Calculated properties

compound; symmetry; functional; remark; total spin moment [μB per formula unit]
Fe2 O4 Sr1; I-4; r²SCAN+U; -; 0.00
Bi4 Ca2 Hf3 O8 Y3; Amm2; DFT (PBEsol); -; 0.00
H2 Na2 Ni3 O10 P2; C2/m; r²SCAN+U; -; 0.00
B1 Cl12 Li1 Zr6; R-3; r²SCAN+rVV10; -; 0.00
Fe5NiSi2; P-4m2; DFT (r2SCAN); -; 11.73
Cd2 Rh1; P4/mmm; r²SCAN+rVV10; -; 0.00
ScNi4In; F-43m; DFT (r2SCAN); -; 0.00
MgZn4Te5; P3m1; HSEsol; -; 0.00
InSbTe2; R-3m; r²SCAN+rVV10; -; 0.00
Cu5Al; C2/m; DFT (r2SCAN); -; 0.00
B1 Co3; Pnma; DFT (PBEsol); -; 3.35
Ta5VCoSb; Pmm2; hybrid DFT (HSE06); another spin order may be lower; 3.34